First-principles data

orthorhombic TiRu intermetallic (Imma, #74) | DFT-PBEsol | cell volume (Z = 4) 114.1 Å³
tetragonal Mg3Sc2Fe intermetallic (P4/mmm, #123) | DFT-HSE06 | volume of the conventional unit cell (6 atoms) 122.4 Å³
RbBeSb (P63/mmc) | r2SCAN+D4 | unit cell volume 178.0 Å³ | number of atoms in the cell 6 | volume per atom 29.66 Å³
cubic barium cadmium iron hydride (BaCdFeH6) (F-43m, #216) | DFT-r2SCAN | volume of the unit cell 394.8 Å³ | number of atoms in the cell 36
B19 MoRh | HISS | unit cell volume (Z = 2) 56.32 Å³
4H-SrMnO3 (P63/mmc) | DFT-r2SCAN | unit cell volume (20 atoms) 231.8 Å³ | volume per atom 11.59 Å³
rhombohedral cadmium zinc sulfide (CdZnS2) (R3m, #160) | PBE+D3(BJ) | cell volume (hexagonal axes) 266.7 Å³ | number of atoms in the cell 12
Zr2SnC MAX phase | DFT-r2SCAN | unit cell volume (Z = 2) 144.6 Å³
KH (Fm-3m) | r2SCAN+rVV10 | conventional cell volume 177.0 Å³ | number of atoms in the cell 8 | volume per atom 22.13 Å³
monoclinic yttrium lead niobium oxide (YPb2NbO6) (C2/m, #12) | DFT-r2SCAN | conventional cell volume (Z = 2) 287.8 Å³
monoclinic Sn2GeSe2S (Cm, #8) | HSE03 | volume of the conventional unit cell (24 atoms) 621.6 Å³ | volume per atom 25.90 Å³
Ga7N3As3P (R3m) | DFT-PBE | volume of the unit cell (hexagonal axes, 42 atoms) 754.8 Å³